First-principles data

When permingeatite (Cu3SbSe4) is calculated with vdW-DF2, the unit-cell volume (16 atoms) is 414.9 Å³. We ran DFT (r2SCAN) on hexagonal ZrPtGa in P-62c, No. 190 and found that its unit-cell volume is 315.9 Å³, its number of formula units Z is 6 and its volume per atom is 17.55 Å³.